| crystal | space group | case | method | calculated band gap [eV] | expt. |
|---|---|---|---|---|---|
| Cu2ZnSiS3Te | Cc | - | GW (G0W0 from PBEsol) | 0.8 | - |
| Cd0.5Sr0.5CN2 | R-3m | random alloy | DFT-HSE06 | 4.0 | - |
| NiPt | No. 141 | - | DFT-r2SCAN | 0.0 | Pt0.5Ni0.5 (alloy, disordered fcc, Fm-3m): band gap 0 eV (a metal, no gap) |
| In7AsSb6 | No. 119 | - | HISS+SOC | 0.2 | - |